Q: What does r²SCAN+rVV10 with HSE06 band edges give for F incorporated on the S sublattice in rhombohedral boron monosulfide?
A: The emission width at 300 K (electron capture at charge +1) is 0.29 eV.

Task: estimate the r²SCAN with HSE06 band edges result for an interstitial H atom in SnTiO₄ (I4₁md, #109) (remark: further charges may be stable).
Answer: emission width at 300 K (hole capture at charge 0) 0.62 eV

Q: What does r²SCAN+rVV10 with HSE06 band edges give for interstitial Sb in InAlSb2 (I-42d) (remark: further charges may be stable)?
A: The emission width at 300 K (hole capture at charge -1) is 0.19 eV.

Task: estimate the r²SCAN with HSE06 band edges result for F incorporated on the O sublattice in two-layer pseudowollastonite (calcium metasilicate) (on the 8f position with (x, y, z) = (0.23, 0.4, 0.39)).
Answer: emission width at 300 K (hole capture at charge -1) 0.93 eV

Q: What does r²SCAN with HSE06 band edges give for Li incorporated on the Zn sublattice in Zn₂Te₃O₈ (C2/c, #15) (remark: further charges may be stable)?
A: The emission width at 300 K (electron capture at charge 0) is 0.62 eV.

Task: estimate the r²SCAN+rVV10 with HSE06 band edges result for N vacancy in CdCON2H4Cl2 (P-1) (site 2i at 0.23 0.84 0.42) (remark: further charges may be stable).
Answer: emission width at 300 K (hole capture at charge 0) 0.71 eV

Task: estimate the r²SCAN+rVV10 with HSE06 band edges result for F incorporated on the S sublattice in 2H-molybdenum sulfide selenide.
Answer: emission width at 300 K (electron capture at charge +1) 0.27 eV

Task: estimate the HSE result for O vacancy in cubic Y2O3 (Ia-3).
Answer: emission width at 300 K (hole capture at charge +1) 0.62 eV

Task: estimate the r²SCAN with HSE06 band edges result for a F vacancy in TmNa₂RbF₆ (R3, #146) (crystallographic site 9b, atomic coordinates (0.01, 0.34, 0.13)).
Answer: emission width at 300 K (hole capture at charge 0) 0.72 eV

Q: What does r²SCAN with HSE06 band edges give for a Ba vacancy in MgSr₂BaSi₂O₈ (P3̄m1, #164) (remark: further charges may be stable)?
A: The emission width at 300 K (electron capture at charge -1) is 0.79 eV.

Q: What does r²SCAN+rVV10 with HSE06 band edges give for Nb incorporated on the Te sublattice in tellurite (tellurium dioxide) (remark: further charges may be stable)?
A: The emission width at 300 K (hole capture at charge -1) is 0.54 eV.

Task: estimate the r²SCAN with HSE06 band edges result for Mg on Ga's site in SrGa2Si2O8 (P21/c) (site 4e at 0.43 0.07 0.73).
Answer: emission width at 300 K (electron capture at charge 0) 0.80 eV

Task: estimate the r²SCAN+rVV10 with HSE06 band edges result for Sm incorporated on the Zn sublattice in ZnMgTe₂ (I4̄2d, #122) (remark: further charges may be stable).
Answer: emission width at 300 K (hole capture at charge 0) 0.23 eV

Q: What does r²SCAN with HSE06 band edges give for O incorporated on the S sublattice in tin disulfide (SnS₂) (Fd3̄m, #227)?
A: The emission width at 300 K (electron capture at charge +1) is 0.39 eV.

Task: estimate the r²SCAN with HSE06 band edges result for N incorporated on the O sublattice in Y₇LaO₁₂ (C2/c, #15) (on the 8f position with (x, y, z) = (0.11, 0.13, 0.76)).
Answer: emission width at 300 K (electron capture at charge 0) 0.61 eV

Task: estimate the r²SCAN with HSE06 band edges result for an O vacancy in HfCa₆O₈ (Fm3̄m, #225) (on the 24e position, fractional coordinates 0.22, 0, 0) (remark: further charges may be stable).
Answer: emission width at 300 K (electron capture at charge +2) 0.61 eV

Task: estimate the r²SCAN with HSE06 band edges result for Na incorporated on the Sr sublattice in SrLi₂GeS₄ (I4̄2m, #121).
Answer: emission width at 300 K (electron capture at charge 0) 0.49 eV

Q: What does DD-RSH-CAM give for Cu on Ba's site in tetragonal BaTiO3 (P4mm) (remark: By its imaginary polar vibration the perfect crystal would distort at 0 K, and these numbers are for the undistorted form)?
A: The emission width at 300 K (electron capture at charge +1) is 0.81 eV.

Q: What does r²SCAN+rVV10 with HSE06 band edges give for P on the Zn site in ZnSr₂P₂ (Cmc2₁, #36) (remark: further charges may be stable)?
A: The emission width at 300 K (electron capture at charge 0) is 0.35 eV.

Task: estimate the r²SCAN with HSE06 band edges result for Al incorporated on the Si sublattice in silicon pyrophosphate (SiP₂O₇) (P6₃/m, #176) (remark: further charges may be stable).
Answer: emission width at 300 K (electron capture at charge 0) 0.98 eV

Task: estimate the r²SCAN with HSE06 band edges result for Ga on La's site in Sr2LaGaO5 (Fmmm).
Answer: emission width at 300 K (hole capture at charge -2) 0.68 eV

Q: What does r²SCAN+rVV10 with HSE06 band edges give for Fe incorporated on the Zn sublattice in ZnCd₂Se₃ (Imm2, #44)?
A: The emission width at 300 K (electron capture at charge +1) is 0.25 eV.

Q: What does r²SCAN+rVV10 with HSE06 band edges give for Nb on the Li site in lithium hexachloroniobate (LiNbCl₆) (R3̄, #148) (remark: further charges may be stable; The perfect crystal gains by a distortion that a defect or a carrier set off in another calculation, so it is probably unstable at 0 K, and these numbers are for the undistorted form)?
A: The emission width at 300 K (hole capture at charge +3) is 0.55 eV.

Task: estimate the r²SCAN with HSE06 band edges result for Br vacancy in SrBiO2Br (Cmcm) (remark: further charges may be stable).
Answer: emission width at 300 K (hole capture at charge 0) 0.41 eV

Task: estimate the r²SCAN with HSE06 band edges result for an interstitial H atom in gamma-bismuth triborate.
Answer: emission width at 300 K (hole capture at charge -1) 0.95 eV

Q: What does HSE give for an O vacancy in R-niobium pentoxide (C2/m, #12) (on the 4i (0.15, 0, 0.51) site) (remark: further charges may be stable)?
A: The emission width at 300 K (hole capture at charge +1) is 0.54 eV.

Task: estimate the r²SCAN with HSE06 band edges result for a Na vacancy in Hf₂Na₅F₁₃ (C2/m, #12) (on the 4i (0.16, 0, 0.43) site) (remark: further charges may be stable).
Answer: emission width at 300 K (electron capture at charge 0) 1.06 eV

Q: What does r²SCAN with HSE06 band edges give for Mg incorporated on the La sublattice in La₃ONS₂ (C2/m, #12) (on the 4i (0.2, 0, 0.67) site)?
A: The emission width at 300 K (electron capture at charge 0) is 0.47 eV.

Task: estimate the r²SCAN with HSE06 band edges result for Nb incorporated on the Mo sublattice in Mo₃InLiO₈ (P3m1, #156).
Answer: emission width at 300 K (hole capture at charge -1) 0.47 eV

Task: estimate the r²SCAN with HSE06 band edges result for a Ca vacancy in calcium selenogallate (CaGa₂Se₄) (Fddd, #70) (crystallographic site 8b, atomic coordinates (0.12, 0.12, 0.62)).
Answer: emission width at 300 K (electron capture at charge -1) 0.34 eV

Q: What does r²SCAN with HSE06 band edges give for Si incorporated on the Al sublattice in zinc thioaluminate (ZnAl₂S₄) (Fd3̄m, #227)?
A: The emission width at 300 K (hole capture at charge 0) is 0.36 eV.

Q: What does r²SCAN with HSE06 band edges give for a Ti self-interstitial in titanium dioxide(B) (C2/m, #12) (remark: further charges may be stable)?
A: The emission width at 300 K (hole capture at charge +3) is 0.59 eV.